First-principles data

Crystal & Space group & System & Theory & Remark & Result \\
\hline
orthorhombic NTe & Cmcm & - & SevenNet-l3i5 (machine-learned potential) & doubtful: it includes the strain energy of another functional's geometry & heat of formation 0.91 eV per atom \\
CuTaSe3 & Pnma & - & r2SCAN shifted to the HSE06 gap & - & calculated absorption edge offset above E_g 0.09 eV; direct-transition absorption onset at α = 10 × 10⁴ cm⁻¹ 1.10 eV; 589 nm absorption coefficient due to k-conserving transitions 21 per μm; η_max of an ideal 0.5 μm thick solar cell (direct transitions only) 23.1 % \\
wurtzite GaN & P63mc & Cd on Ga's site next to interstitial Ga & HSE & - & pairing energy for Cd_Ga^- + Ga_i^3+ -> (Cd_Ga–Ga_i)^2+ (isolated defects minus complex) 2.40 eV; pairing energy for Cd_Ga^- + Ga_i^+ -> (Cd_Ga–Ga_i)^0 (isolated defects minus complex) 0.94 eV \\
monoclinic Cs2GeS4 & C2/m & - & r2SCAN+rVV10 & - & Cs-projected ⟨ω_ph⟩ 56 cm-1; Ge-projected ⟨ω_ph⟩ 208 cm-1; S-projected ⟨ω_ph⟩ 223 cm-1 \\
orthorhombic ordered Ga0.2Al0.8P(010) slab & Imm2 & AlP termination above AlP, AlP and AlP, from the bulk band edges & r²SCAN & - & surface IP 5.82 eV \\
tetragonal ordered Hf0.25Zr0.75Fe & P4/mmm & - & r²SCAN & - & Hf 5d contribution to N(E_F) in states per eV per Hf atom 0.26; Zr 4d contribution to N(E_F) in states per eV per Zr atom 0.29; Fe 3d contribution to N(E_F) in states per eV per Fe atom 0.38 \\
orthorhombic Y3In11 & Immm & - & r²SCAN & - & distance between nearest indium atoms 2.87 Å; NN Y–In separation 3.28 Å \\
tetragonal ordered Hg0.5Zn0.5S(100) slab & P-4m2 & HgS termination above ZnS, from the bulk band edges & HSE & - & surface IP 6.46 eV \\
trigonal Ca2(CN2)F2 & P-3m1 & at 600 kelvin & r²SCAN & - & ω at 50% κ_ph accumulation 115 cm-1; ω at 90% κ_ph accumulation 237 cm-1 \\
SrMg2Sn2 & I4/mmm & +2.4% uniaxial strain along [110], other dimensions held & rev-vdW-DF2 & - & N(E) within ~0.2 eV of E_F 0.371 states/eV per atom; energy relative to the unstrained structure 2.659 meV/atom; uniaxial stress (+ tensile, − compressive) 1.315 GPa \\
orthorhombic TaNbNi & Fddd & - & r²SCAN & - & distance between nearest nickel atoms 2.46 Å; NN Nb–Ni separation 2.60 Å; NN Ta–Ni separation 2.60 Å \\
rhombohedral Y2Ga2AlN5 & R-3m & - & PET-OMat-S (machine-learned potential) & - & lowest Γ-point phonon frequency excluding acoustic modes (imaginary reported as negative) -184.8 cm-1 \\
trigonal Sn6SSe4Te & P3m1 & - & PET-OMat-S (machine-learned potential) & - & bulk modulus B_0 32 GPa \\
monoclinic TbMoO4Cl & C2/m & at 300 kelvin & r²SCAN & - & κ_L,a 1.9 W m-1 K-1; LTC along the b-axis 1.8 W m-1 K-1; lattice thermal conductivity along [001] 2.2 W m-1 K-1 \\
orthorhombic Cs2MnV2O6Br2 & Cmm2 & - & r2SCAN+U & - & average on-site force constant of Cs 24 N/m; average on-site force constant of Mn 102 N/m; average on-site force constant of V 799 N/m; average on-site force constant of O 257 N/m; average on-site force constant of Br 38 N/m \\
Fm-3m CoSi2(111) on C2/c LuNbO4(22-1) & - & - & r2SCAN+rVV10 & this method failed a lab check: work of separation & ideal work of separation (W_sep) 1.51 J/m² \\